{"compound": "GaAg₃Sc₄", "space_group": "P4/mmm", "method": "r²SCAN", "calculated energy gap [eV]": 0.00}
{"compound": "platinum trifluoride", "space_group": "R-3c", "method": "HSEsol", "remark": "doubtful: it relaxed to a cell whose proportions differ from the given one's by over 8%", "calculated energy gap [eV]": 0.00}